Calculated properties

Task: estimate the r2SCAN meta-GGA result for Bi-for-Si substitution at the TiSi2(311)/Si(111) interface, TiSi2 in the C54 phase (1.3×10¹⁴ per cm²) (remark: the contact is strongly strained; an idealized interface; this method failed its lab check).
Answer: segregation energy from bulk Si -1.07 eV, interface segregation energy relative to bulk C54-TiSi2 -1.19 eV and ΔE(Si → C54-TiSi2) for the dopant, bulk to bulk 0.12 eV

Task: estimate the r2SCAN meta-GGA result for La_Ni at the NiSi0.5Ge0.5(010)/Si0.5Ge0.5(001) interface (0.81×10¹⁴ per cm²) (remark: another sort of site lies lower; a nearly equal site gives another shift; an idealized interface; this method failed its lab check).
Answer: energy to transfer the dopant from the NiSi0.5Ge0.5 interior to the interface -2.20 eV and n-type SBH modulation by the interfacial dopant, relative to the undoped contact 0.00 eV

Q: What does r2SCAN meta-GGA give for interfacial germanium impurity on silicon lattice sites, CoSi2(001) on Si(001), with half a monolayer of cobalt (1.69×10¹⁴ per cm²) (remark: the contact is strongly strained; an idealized interface; this method failed its lab check)?
A: The segregation energy from bulk Si is -0.02 eV, the energy to transfer the dopant from the CoSi2 interior to the interface is -0.68 eV and the solute partitioning energy from silicon into CoSi2 is 0.66 eV.

Task: estimate the HSE06 hybrid DFT result for Ga_Si substitutional impurity at the NiSi2(111)∥Si(111) interface, type-B orientation (1.95×10¹⁴ per cm²) (remark: an idealized interface; the same calculation in r2SCAN failed its lab check).
Answer: segregation energy from bulk Si -0.92 eV, energy to transfer the dopant from the NiSi2 interior to the interface 0.52 eV, solute partitioning energy from silicon into NiSi2 -1.44 eV and n-type SBH modulation by the interfacial dopant, relative to the undoped contact 0.12 eV